Simulation summary

compound & symmetry & theory & remark & B/G ratio & longitudinal acoustic velocity [km s⁻¹] & shear wave velocity [km s⁻¹] & Debye velocity [km s⁻¹] & θ$_{Debye}$ [K] & glass limit of κ$_{lat}$ [W/(m K)] \\
\hline
C7H6CuMo2N4O7 & P-1 & r²SCAN+rVV10 & - & 1.78 & 4.48 & 2.54 & 2.82 & 389 & 1.1 \\
BaC$_{4}$O$_{4}$ & I4/mcm, No. 140 & DFT-r2SCAN & - & 2.73 & 4.92 & 2.44 & 2.74 & 338 & 0.94 \\
La$_{2}$InTe & Cmcm, No. 63 & r²SCAN+rVV10 & metallic, and in good metals electrons carry most of the heat & 1.96 & 3.80 & 2.09 & 2.33 & 216 & 0.43 \\
ordered MgTe$_{0.75}$S$_{0.25}$ & Pmm2, No. 25 & r²SCAN+rVV10 & - & 2.89 & 4.21 & 2.05 & 2.30 & 220 & 0.48 \\